PET-MAD-S 1.6 (machine-learned potential) predicts that BaPdAlGa [R3m] has an average volume per atom of 25.2 Å3/atom.
r2SCAN predicts that zinc(II) oxide (ZnO) [R3m] has a C11 of 213 GPa, a C12 of 128 GPa, a C13 of 109 GPa, a C33 of 231 GPa, a C44 of 36.6 GPa and a C14 of -11.4 GPa.
r2SCAN gives the La 3d core level of La2ZnO4 [C2/m] (reference: fcc lanthanum, in space group 225) an initial-state term of the binding energy shift ΔE_B of -3.80 eV.
r2SCAN gives Ni3PtSi4 [P21/m] an average linear CTE at 100 K of 4.5 10⁻⁶/K, an average linear CTE at 200 K of 8.1 10⁻⁶/K, an average linear CTE at 300 K of 9.4 10⁻⁶/K, an average linear CTE at 400 K of 9.9 10⁻⁶/K, an average linear CTE at 500 K of 10.2 10⁻⁶/K and an average linear CTE at 700 K of 10.5 10⁻⁶/K.
r2SCAN gives NiRh2Bi6 [Pnnm] an incompressibility of 87 GPa.
HSE06+D3(BJ) gives Ti2S3Te [P3m1] a formation energy from the elements of -1.40 eV/atom.
HSE06+D3(BJ) predicts that HfZrSe3Te [P3m1] has a formation energy from the elements of -1.40 eV/atom.
r2SCAN+U predicts that the (100) surface of SmCoO3 [Pnma] (ending in 2 O over Sm, from the bulk band edges) (remark: 4f levels left out) has a surface ionization energy of 6.61 eV.
r2SCAN predicts that Sc3AuGa5 [P-62m] has a L* of 79, a redness (a*) of 2, a CIELAB b* of -1 and a chroma (C*_ab) of 2.
r2SCAN gives NaHClBr [Cm] (+1.5% biaxial strain parallel to (100)) a lowest ω_opt(Γ) (< 0 if imaginary) of 70.81 cm^-1, an ε_∞ (isotropic average) of 2.449 and a long-wavelength index of refraction (isotropic average) of 1.565.
r2SCAN gives a neutral N vacancy in ZnIn6Al2SnN10 [P1] (N-rich) a formation energy of 0.51 eV.
r2SCAN+D4 gives LiHgBi (410) [Pnma] a surface formation energy of 0.45 J/m^2.